DFT results

Compound & Space group & Functional & Result \\
\hline
MgRuSb & #129 & r²SCAN & energy above the hull (EAH) 0.0 meV/atom; cohesive energy (E$_{coh}$) 3.88 eV/atom; DOS at the Fermi level 0.61 per eV per atom; γ$_{band}$ 4.29 mJ/(mol K²); crystallographic density D$_{x}$ 7.00 g/cm^3; SOC-corrected formation energy -0.360 eV/atom \\
MgGa$_{6}$Sn & #123 & r²SCAN & energy above the hull (EAH) 154 meV/atom; cohesive energy (E$_{coh}$) 2.66 eV/atom; DOS at the Fermi level 0.37 per eV per atom; γ$_{band}$ 6.88 mJ/(mol K²); crystallographic density D$_{x}$ 6.06 g/cm^3; SOC-corrected formation energy 0.095 eV/atom \\
PdPt12Cu3 & P4/mmm & r²SCAN & energy above the hull (EAH) 0.0 meV/atom; cohesive energy (E$_{coh}$) 5.36 eV/atom; DOS at the Fermi level 0.83 per eV per atom; γ$_{band}$ 31.4 mJ/(mol K²); crystallographic density D$_{x}$ 18.75 g/cm^3; SOC-corrected formation energy -0.103 eV/atom \\
tetragonal Mn$_{2}$NiGa & - & r²SCAN & energy above the hull (EAH) 26 meV/atom; cohesive energy (E$_{coh}$) 3.75 eV/atom; DOS at the Fermi level 0.64 per eV per atom; γ$_{band}$ 6.04 mJ/(mol K²); crystallographic density D$_{x}$ 7.72 g/cm^3 \\
Cu$_{3}$Au$_{4}$In & #139 & r²SCAN & energy above the hull (EAH) 33 meV/atom; cohesive energy (E$_{coh}$) 3.55 eV/atom; DOS at the Fermi level 0.30 per eV per atom; γ$_{band}$ 5.60 mJ/(mol K²); crystallographic density D$_{x}$ 14.43 g/cm^3; SOC-corrected formation energy -0.086 eV/atom \\
Sc$_{2}$V$_{2}$Ge$_{2}$C & #139 & r²SCAN & energy above the hull (EAH) 0.0 meV/atom; cohesive energy (E$_{coh}$) 5.46 eV/atom; DOS at the Fermi level 0.49 per eV per atom; γ$_{band}$ 8.12 mJ/(mol K²); crystallographic density D$_{x}$ 5.24 g/cm^3 \\
SrNiRhSb2 & P4/nmm & r²SCAN & energy above the hull (EAH) 21 meV/atom; cohesive energy (E$_{coh}$) 4.06 eV/atom; DOS at the Fermi level 0.54 per eV per atom; γ$_{band}$ 6.30 mJ/(mol K²); crystallographic density D$_{x}$ 7.59 g/cm^3; SOC-corrected formation energy -0.662 eV/atom \\
MgGa12Al7 & R-3 & r²SCAN & energy above the hull (EAH) 123 meV/atom; cohesive energy (E$_{coh}$) 2.95 eV/atom; DOS at the Fermi level 0.35 per eV per atom; γ$_{band}$ 16.4 mJ/(mol K²); crystallographic density D$_{x}$ 4.82 g/cm^3 \\
ScZn2Sn & P4/mmm & r²SCAN & energy above the hull (EAH) 13 meV/atom; cohesive energy (E$_{coh}$) 2.94 eV/atom; DOS at the Fermi level 0.27 per eV per atom; γ$_{band}$ 2.56 mJ/(mol K²); crystallographic density D$_{x}$ 6.70 g/cm^3; SOC-corrected formation energy -0.384 eV/atom \\
Ba$_{3}$Ni$_{4}$As$_{4}$ & #47 & r²SCAN & energy above the hull (EAH) 174 meV/atom; cohesive energy (E$_{coh}$) 3.95 eV/atom; DOS at the Fermi level 0.47 per eV per atom; γ$_{band}$ 12.1 mJ/(mol K²); crystallographic density D$_{x}$ 6.63 g/cm^3 \\
Ca$_{2}$PdZn & #11 & r²SCAN & energy above the hull (EAH) 1 meV/atom; cohesive energy (E$_{coh}$) 2.95 eV/atom; DOS at the Fermi level 0.57 per eV per atom; γ$_{band}$ 5.40 mJ/(mol K²); crystallographic density D$_{x}$ 4.20 g/cm^3 \\
Ti$_{5}$NbPt$_{6}$ & #65 & r²SCAN & energy above the hull (EAH) 29 meV/atom; cohesive energy (E$_{coh}$) 6.26 eV/atom; DOS at the Fermi level 0.68 per eV per atom; γ$_{band}$ 19.3 mJ/(mol K²); crystallographic density D$_{x}$ 13.44 g/cm^3; SOC-corrected formation energy -0.919 eV/atom \\
Y$_{6}$AsP$_{2}$Te$_{3}$ & #12 & r2SCAN+rVV10 & energy above the hull (EAH) 15 meV/atom; cohesive energy (E$_{coh}$) 5.45 eV/atom; DOS at the Fermi level 0.38 per eV per atom; γ$_{band}$ 10.7 mJ/(mol K²); crystallographic density D$_{x}$ 5.60 g/cm^3; SOC-corrected formation energy -1.801 eV/atom \\
Sr$_{2}$Pd$_{3}$Sb & #166 & r²SCAN & energy above the hull (EAH) 74 meV/atom; cohesive energy (E$_{coh}$) 3.84 eV/atom; DOS at the Fermi level 0.37 per eV per atom; γ$_{band}$ 5.22 mJ/(mol K²); crystallographic density D$_{x}$ 7.78 g/cm^3; SOC-corrected formation energy -0.757 eV/atom \\
CsPd2Cl8 & P2/m & r2SCAN+rVV10 & energy above the hull (EAH) 77 meV/atom; cohesive energy (E$_{coh}$) 2.75 eV/atom; DOS at the Fermi level 0.10 per eV per atom; γ$_{band}$ 2.8 mJ/(mol K²); crystallographic density D$_{x}$ 3.37 g/cm^3 \\
NiRu$_{4}$P$_{3}$ & #186 & r²SCAN & energy above the hull (EAH) 12 meV/atom; cohesive energy (E$_{coh}$) 5.56 eV/atom; DOS at the Fermi level 0.42 per eV per atom; γ$_{band}$ 7.84 mJ/(mol K²); crystallographic density D$_{x}$ 8.66 g/cm^3 \\